Calculated properties

| formula | space group | case | method | remark | result |
|---|---|---|---|---|---|
| Ti4Mo2CN | P-3m1, no. 164 | - | GGA-PBEsol | without LO-TO splitting | highest zone-center phonon 651 cm⁻¹ |
| BaNiF6 | R-3 | - | r²SCAN | - | formation energy -2.78 eV per atom |
| RbCrF4 | P4/mbm, no. 127 | - | r2SCAN+U | - | density 3.97 g/cm³ |
| La3CuGeS7 | P6_3, no. 173 | - | r²SCAN | - | hydrostatic piezoelectric coefficient 0.1 pC/N; least principal strain coefficient in a field along the polar axis -7.1 pC/N; largest piezoelectric shear coefficient 17.4 pC/N; largest coupling of a shear thickness vibration 5.1 % |
| hcp Ru | P63/mmc | at 1.5 GPa | PET-OMAD-S (machine-learned potential) | without LO-TO splitting | highest zone-center phonon 258 cm⁻¹ |
| CdZn(SCN)4 | C2 | - | r²SCAN | - | formation energy 0.05 eV per atom |
| Sc2SbP | P4/mmm, no. 123 | - | GGA-PBEsol | - | density 4.715 g/cm³; mean distance to the nearest neighbour 2.774 Å; mean distance from Sb to its 6 nearest neighbours 2.775 Å; mean distance from P to its 6 nearest neighbours 2.775 Å |
| Lu2InN3 | Immm, no. 71 | - | GGA-PBE | - | shear modulus (Hill average) 109.8 GPa; Young's modulus (Hill average) 271.2 GPa; Poisson's ratio (Hill average) 0.236; longitudinal speed of sound in a polycrystal 5.489 km/s; transverse speed of sound in a polycrystal 3.228 km/s |